Rb$_3$TeBr [R3c, rhombohedral] was studied in r²SCAN+rVV10, where its density equals 3.06 g/cm³, its energy above competing phases equals 94 meV/atom and its cohesive energy equals 2.71 eV/atom.
CsTlAl$_2$O$_4$ [Pmc2$_1$, orthorhombic] was studied in r2SCAN, where its density equals 5.74 g/cm³, its energy above competing phases equals 1 meV/atom and its cohesive energy equals 5.21 eV/atom.
Within r2SCAN, Zr$_2$RhCu [Fm$\bar{3}$m, cubic] is found to have a density of 8.26 g/cm³, a cohesive energy of 5.63 eV/atom and a states at Fermi level of 0.87 per eV per atom.
RbAlMo2O8 [C2/m] was studied in r2SCAN, where its density equals 3.53 g/cm³, its energy above competing phases equals -18 meV/atom and its cohesive energy equals 5.63 eV/atom.
Within r²SCAN+U, Cs$_3$MnBr$_5$ [I4/mcm, tetragonal] is found to have a density of 3.89 g/cm³ and an energy above competing phases of -6 meV/atom. In experiments on it, the density is 3.95 g/cm³ (Cs3CoCl5 type, X-ray density, X-ray powder diffraction).
Cd$_4$OF$_6$ [P$\bar{4}$3m, cubic] was studied in r2SCAN, where its density equals 5.92 g/cm³, its energy above competing phases equals 153 meV/atom and its cohesive energy equals 3.25 eV/atom.
Y2Rh3Si [P63/mmc] was studied in r²SCAN+rVV10, where its density equals 8.36 g/cm³, its energy above competing phases equals 36 meV/atom, its cohesive energy equals 6.14 eV/atom and its states at Fermi level equals 0.60 per eV per atom.
CsSrSbSe$_4$ [P2$_1$, monoclinic] was studied in r²SCAN+rVV10, where its density equals 4.48 g/cm³, its energy above competing phases equals 16 meV/atom and its cohesive energy equals 3.49 eV/atom.
Within r2SCAN, RbAu2PS4 [I222] is found to have a density of 5.01 g/cm³, an energy above competing phases of 36 meV/atom and a cohesive energy of 3.38 eV/atom.
Within r²SCAN+rVV10, Cs$_2$Te$_3$ [Cmc2$_1$, orthorhombic] is found to have a density of 4.83 g/cm³, an energy above competing phases of -15 meV/atom and a cohesive energy of 2.74 eV/atom.
Ba$_2$Cd$_{15}$Zn$_2$ [R$\bar{3}$m, rhombohedral] was studied in r2SCAN, where its density equals 7.71 g/cm³, its energy above competing phases equals 57 meV/atom, its cohesive energy equals 1.38 eV/atom and its states at Fermi level equals 0.38 per eV per atom.
Within r²SCAN+rVV10, Nb$_2$O$_2$N [P$\bar{3}$m1, trigonal] is found to have a density of 6.73 g/cm³, a cohesive energy of 6.86 eV/atom and a states at Fermi level of 0.32 per eV per atom.
MnN [F-43m] was studied in r2SCAN, where its density equals 5.22 g/cm³, its energy above competing phases equals 149 meV/atom, its cohesive energy equals 4.45 eV/atom and its states at Fermi level equals 0.69 per eV per atom.
Within r2SCAN, BiSbO$_3$ [P2$_1$/c, monoclinic] is found to have a density of 7.13 g/cm³, an energy above competing phases of 14 meV/atom and a cohesive energy of 4.03 eV/atom.
GdPtSn [F$\bar{4}$3m, cubic] was studied in r2SCAN, where its density equals 10.58 g/cm³, its energy above competing phases equals 72 meV/atom, its cohesive energy equals 5.38 eV/atom and its states at Fermi level equals 1.02 per eV per atom.
Within r²SCAN+rVV10, Li$_2$MoAgB$_4$ [P$\bar{6}$m2, hexagonal] is found to have a density of 5.12 g/cm³, a cohesive energy of 5.00 eV/atom and a states at Fermi level of 0.238 per eV per atom.
Within r²SCAN+U, K$_2$FeSiO$_4$ [I$\bar{4}$, tetragonal] is found to have a density of 3.12 g/cm³ and an energy above competing phases of 31 meV/atom.
Within r2SCAN, Y$_2$NiSi$_2$ [Cmcm, orthorhombic] is found to have a density of 4.93 g/cm³, a cohesive energy of 5.27 eV/atom and a states at Fermi level of 0.81 per eV per atom.
Within r2SCAN, CaB2O4 [C2/c] is found to have a density of 2.72 g/cm³, an energy above competing phases of 25 meV/atom and a cohesive energy of 6.60 eV/atom. Measurements on CaB2O4 (calciborite, Pccn) find a density of 2.88 g/cm³ (directly measured, natural mineral).
Within r²SCAN+U, Co5O8 [R-3m] is found to have a density of 5.44 g/cm³.
Within r2SCAN, YbBeSi [P6$_3$/mmc, hexagonal] is found to have a density of 6.63 g/cm³, an energy above competing phases of 3 meV/atom, a cohesive energy of 4.02 eV/atom and a states at Fermi level of 1.44 per eV per atom.
Dy$_2$ZnSb$_4$ [P$\bar{4}$m2, tetragonal] was studied in r2SCAN, where its density equals 7.96 g/cm³ and its states at Fermi level equals 0.285 per eV per atom.
Within r²SCAN+rVV10, K2Ti6O13 [C2/m] is found to have a density of 3.35 g/cm³.
kutnahorite (CaMn(CO$_3$)$_2$) was studied in r²SCAN+U, where its density equals 3.18 g/cm³ and its energy above competing phases equals -1 meV/atom. Experimentally, it has a density of 3.12 g/cm³ (kutnohorite).
Within r2SCAN, PbZnS$_2$ [P$\bar{4}$m2, tetragonal] is found to have a density of 5.290 g/cm³, a mean distance to the nearest neighbour of 2.488 Å, a lattice constant a of 4.058 Å, a lattice constant c of 6.418 Å and a mean distance from the Pb site to its 4 nearest neighbours of 2.833 Å.
Within r2SCAN, CrFe$_2$SnGe$_2$ [Amm2, orthorhombic] is found to have a density of 7.31 g/cm³, an energy above competing phases of 104 meV/atom, a cohesive energy of 3.91 eV/atom and a states at Fermi level of 0.39 per eV per atom.
CoCrO(AsO$_4$) [C2/c, monoclinic] was studied in r²SCAN+U, where its density equals 4.76 g/cm³ and its energy above competing phases equals 32 meV/atom.
PbBeO2 [C2221] was studied in r²SCAN+rVV10, where its density equals 7.67 g/cm³ and its cohesive energy equals 5.06 eV/atom.
Ba$_3$MnRu$_2$O$_9$ [R$\bar{3}$m, rhombohedral] was studied in r²SCAN+U, where its density equals 6.56 g/cm³, its energy above competing phases equals -8 meV/atom and its states at Fermi level equals 0.14 per eV per atom.
Within rev-vdW-DF2, HfCl [R$\bar{3}$m, rhombohedral] is found to have a density of 8.19 g/cm³, an energy above competing phases of -102 meV/atom and a states at Fermi level of 0.20 per eV per atom.
CsCl-type MgPd [Pm-3m] (-1% biaxial strain in the (001) plane) was studied in r2SCAN, where its density equals 6.850 g/cm³, its mean distance to the nearest neighbour equals 2.741 Å, its shortest distance from Pd to its first shell of neighbours equals 2.741 Å, its longest distance from Pd to its first shell of neighbours equals 2.741 Å and its strain normal to the (001) plane equals 2.758 %.
PbFeO$_3$ [Pnma, orthorhombic] was studied in r²SCAN+U, where its density equals 8.68 g/cm³, its energy above competing phases equals 110 meV/atom and its states at Fermi level equals 0.32 per eV per atom.